First-principles data

We ran DFT-r2SCAN on L21 Co$_2$FeAl and found that its rms displacement along one axis at 298 K (Co) is 0.059 Å, its rms displacement along one axis at 298 K (Fe) is 0.057 Å and its rms displacement along one axis at 298 K (Al) is 0.064 Å. When K2TlAgF6 in P21/c is calculated with DFT-r2SCAN, the nearest neighbours (Tl–F) is 2.18 Å, the nearest neighbours (Ag–F) is 2.39 Å and the nearest neighbours (K–F) is 2.64 Å. We ran DFT-HSE06 on VF3 in I41/a and found that its calculated least direct gap is 3.00 eV. We ran r²SCAN+rVV10 on the (110) surface of C8H8DyNO9 in P-1 (ending in O over 3 H) (remark: 4f levels left out) and found that its tensile surface stress averaged over directions is 0.3 N/m.